- cubic Mn2NbSi (space group #225): r²SCAN size of the spin polarisation at Fermi level 2 %